First-principles data

r2SCAN with spin–orbit coupling gives electron carriers in tetragonal CaPtSi3 in I4mm (remark: The undoped crystal's own electrons and holes change the coefficient by 10 μV/K or more up to 10²¹ per cm³ at 300 K, up to 10²¹ at 600 K and up to 10²¹ at 900 K, and the second set's often at heavier doping and lower temperature too. Those values hang on the overlap, and on giving electrons and holes the same relaxation time) a thermopower at 900 K for a doping level of 1e+18 cm⁻³ of -4 uV/K, a thermopower at 900 K for a doping level of 1e+19 cm⁻³ of -4 uV/K, a thermopower at 900 K for a doping level of 1e+20 cm⁻³ of -4 uV/K and a thermopower at 900 K for a doping level of 1e+21 cm⁻³ of -4 uV/K.

r²SCAN predicts that orthorhombic CaAuGa in Imm2 has a C_abs/V of a small sphere in water (400–700 nm) of 20 μm²/μm³ and a C_abs/V of a small sphere in water (700–1350 nm) of 4.5 μm²/μm³.

r2SCAN with spin–orbit coupling predicts that p-type carriers in hexagonal K2TiF6 in P6_3mc (remark: The holes are so heavy that they may hop rather than move in bands, which the calculation assumes) has a largest ratio of power factor to scattering time at 300 K of 11 ×10¹⁰ W/(m K² s), a largest ratio of power factor to scattering time at 600 K of 11 ×10¹⁰ W/(m K² s) and a largest ratio of power factor to scattering time at 900 K of 11 ×10¹⁰ W/(m K² s).

r2SCAN+rVV10 gives monoclinic Sr8PtGa2 in C2/m a total spin moment M_spin with spin–orbit coupling (SOC) of 0.94 μB per formula unit.

r²SCAN predicts that Ca2NbIr4Ge3 in P-4m2 has an elastic constant C11 of 187 GPa, an elastic constant C12 of 130 GPa, an elastic constant C13 of 113 GPa, an elastic constant C33 of 237 GPa, an elastic constant C44 of 53.6 GPa and an elastic constant C66 of 80.6 GPa.

GGA-PBEsol gives trigonal ScLaAl2O6 in P-3m1 a compression modulus of 177 GPa.

rVV10 gives monoclinic VBr3 in C2/m (AFM stacking of FM (100) layers) a D(E) averaged from about 0.4 eV below to about 0.4 eV above EF of 0.798 states/eV per atom and a largest atomic spin magnetic moment of 1.822 Bohr magnetons.

r2SCAN+D3(BJ) gives tetragonal Sr3Ga in P4/mmm (remark: doubtful: it includes the strain energy of another functional's geometry) a formation energy of -0.21 eV per atom.

r²SCAN gives orthorhombic Ba2SrIn3 in Cmmm a shear elastic modulus of 14.9 GPa, a modulus of elasticity of 37.7 GPa, a Poisson's ratio of 0.26, a density ρ of 5.29 g/cc and an incompressibility K of 26.6 GPa.

r2SCAN with spin-orbit coupling, ΔSCF scaled to measurement gives LaTaO4 in C2/c a position of the A absorption band of Bi³⁺ of 4.36 eV.

HSE gives sanmartinite (ZnWO4) an elastic stiffness coefficient c33 of 296 GPa, an elastic stiffness coefficient c44 of 63.0 GPa and an elastic stiffness coefficient c66 of 16.7 GPa.

GGA-PBEsol gives tungsten-site scandium in trigonal W2C in P-31m (sublattice concentration 1/18) a substitution energy of -1.49 eV.

r2SCAN+U predicts that RbUV2O8 in P-3m1 has an onset of opposite-spin states below the top of the valence band of 1.06 eV and a conduction band edge splitting ΔEc between spin channels of 0.27 eV.

r²SCAN predicts that tetragonal Mg2Rh4Pt2B in I4/mmm has a zz component of the Mg electric-field-gradient tensor in its principal axis system of -0.10 ×10²¹ V/m², a Mg quadrupolar asymmetry parameter ηQ of 0.00, a modulus of the magnesium nuclear quadrupole coupling e²Qq/h of 0.497 MHz, a position of the highest-frequency peak in the magnesium NQR spectrum of 0.149 MHz, a zz component of the Rh electric-field-gradient tensor in its principal axis system of -3.58 ×10²¹ V/m² and a Rh quadrupolar asymmetry parameter ηQ of 0.57.

GGA-PBEsol gives the (310) face of tetragonal Hf4TiN4 in I4/m a work function Φ of 2.80 eV.

r2SCAN+rVV10 predicts that KMgHgCl5 in C2/c has a zz component of the K electric-field-gradient tensor in its principal axis system of 1.58 ×10²¹ V/m², a K quadrupolar asymmetry parameter ηQ of 0.85, a modulus of the potassium nuclear quadrupole coupling e²Qq/h of 2.30 MHz, a position of the highest-frequency peak in the potassium NQR spectrum of 1.28 MHz, a zz component of the Mg electric-field-gradient tensor in its principal axis system of -0.96 ×10²¹ V/m² and a Mg quadrupolar asymmetry parameter ηQ of 0.76.